Simulation summary

Calculations on HfZr2Ni9 (P4/mmm) with r2SCAN yield an energy above hull (E_hull) of 44 meV/atom, a cohesive energy Ec of 5.39 eV per atom, a DOS(EF) of 0.25 per eV per atom, a bare Sommerfeld coefficient of 7.2 mJ/(mol K²), a volumetric mass density of 9.64 g/cc and a formation energy E_f calculated with spin–orbit coupling (SOC) of -0.421 eV per atom.

Calculations on Co4HfSi2 (P42/mnm) with r2SCAN yield an energy above hull (E_hull) of 79 meV/atom, a cohesive energy Ec of 5.40 eV per atom, a DOS(EF) of 0.71 per eV per atom, a bare Sommerfeld coefficient of 11.69 mJ/(mol K²), a volumetric mass density of 8.97 g/cc and a formation energy E_f calculated with spin–orbit coupling (SOC) of -0.452 eV per atom.

With r²SCAN+rVV10, we obtain for Ba3S7Sb2 (C2/c) a lattice vibrational entropy at 50 K of 65 J/(mol K), a lattice vibrational entropy at 100 K of 169 J/(mol K), a lattice vibrational entropy at 200 K of 330 J/(mol K), a lattice vibrational entropy at 298 K of 438 J/(mol K), a lattice vibrational entropy at 600 K of 640 J/(mol K) and a lattice vibrational entropy at 1000 K of 791 J/(mol K).

With PBEsol+DMFT, we obtain for CsCl-type rhodium aluminide (RhAl) (-1% biaxial strain in the (111) plane) a Sommerfeld coefficient γ of 1.150 mJ/(mol K²).

With r²SCAN+rVV10, we obtain for La3GeBi (Cmcm) an energy above hull (E_hull) of 66 meV/atom, a cohesive energy Ec of 4.81 eV per atom, a DOS(EF) of 0.66 per eV per atom, a bare Sommerfeld coefficient of 7.80 mJ/(mol K²), a volumetric mass density of 7.03 g/cc and a formation energy E_f calculated with spin–orbit coupling (SOC) of -0.940 eV per atom.

Calculations on GaYZn (P63/mmc) with r2SCAN yield an energy above hull (E_hull) of 24 meV/atom, a cohesive energy Ec of 3.46 eV per atom, a DOS(EF) of 0.39 per eV per atom, a bare Sommerfeld coefficient of 2.73 mJ/(mol K²) and a volumetric mass density of 6.17 g/cc.

With r2SCAN, we obtain for Ge2SiSr5 (I4/mcm) an energy above hull (E_hull) of 35 meV/atom, a cohesive energy Ec of 3.26 eV per atom, a DOS(EF) of 0.27 per eV per atom, a bare Sommerfeld coefficient of 5.04 mJ/(mol K²) and a volumetric mass density of 3.88 g/cc.

With r2SCAN, we obtain for Ca3C3Se (P1) a CV at 50 K of 30.1 J/(mol K), a CV at 100 K of 76.3 J/(mol K), a CV at 200 K of 120.4 J/(mol K), a CV at 298 K of 137.9 J/(mol K), a CV at 600 K of 158.9 J/(mol K) and a CV at 1000 K of 167.3 J/(mol K).

With r²SCAN+rVV10, we obtain for glassy Sb50Te38Ga12 (remark: a learned potential made the glass) a vibrational entropy S_vib at 300 K of 5.74 k_B per atom and a zero point energy EZP of 19.0 meV/atom.

With r2SCAN, we obtain for Ca2Cu2Ir (C2/c) an energy above hull (E_hull) of 66 meV/atom, a cohesive energy Ec of 4.04 eV per atom, a DOS(EF) of 0.39 per eV per atom, a bare Sommerfeld coefficient of 4.60 mJ/(mol K²), a volumetric mass density of 6.88 g/cc and a formation energy E_f calculated with spin–orbit coupling (SOC) of -0.214 eV per atom.

With PBEsol+DMFT, we obtain for AsCo5 (Cmmm) a Sommerfeld coefficient γ of 61.86 mJ/(mol K²).

Calculations on ordered Hg0.2Cd0.8Po (R3m) with r²SCAN+rVV10 yield an energy above hull (E_hull) of 7 meV/atom, a cohesive energy Ec of 2.07 eV per atom, a DOS(EF) of 0.005 per eV per atom, a bare Sommerfeld coefficient of 0.024 mJ/(mol K²), a volumetric mass density of 7.45 g/cc and a formation energy E_f calculated with spin–orbit coupling (SOC) of -0.178 eV per atom.

With r2SCAN, we obtain for AlB2-type vanadium diboride (VB2) (P6/mmm) a lattice vibrational entropy at 50 K of 0.3 J/(mol K), a lattice vibrational entropy at 100 K of 3.0 J/(mol K), a lattice vibrational entropy at 200 K of 15.9 J/(mol K), a lattice vibrational entropy at 298 K of 30.6 J/(mol K), a lattice vibrational entropy at 600 K of 69.3 J/(mol K) and a lattice vibrational entropy at 1000 K of 103.8 J/(mol K). In experiments on VB2 (P6/mmm), the standard entropy is 30.12 J/(mol K) (298.15 K).

Calculations on glassy Al2O3-B2O3-ZrO2 (molar ratio 47.6:42.9:9.5) with r²SCAN+rVV10 (remark: a learned potential made the glass) yield a vibrational entropy S_vib at 300 K of 1.56 k_B per atom and a zero point energy EZP of 108 meV/atom.

Calculations on MnC10O2N8H8 (P-1) with r²SCAN+rVV10 yield a lattice vibrational entropy at 50 K of 44 J/(mol K), a lattice vibrational entropy at 100 K of 122 J/(mol K), a lattice vibrational entropy at 200 K of 267 J/(mol K), a lattice vibrational entropy at 298 K of 389 J/(mol K), a lattice vibrational entropy at 600 K of 679 J/(mol K) and a lattice vibrational entropy at 1000 K of 954 J/(mol K).

Calculations on Ag16Ba6N (Im-3m) with r2SCAN yield an energy above hull (E_hull) of 16 meV/atom, a cohesive energy Ec of 2.98 eV per atom, a DOS(EF) of 0.29 per eV per atom, a bare Sommerfeld coefficient of 15.9 mJ/(mol K²) and a volumetric mass density of 7.76 g/cc.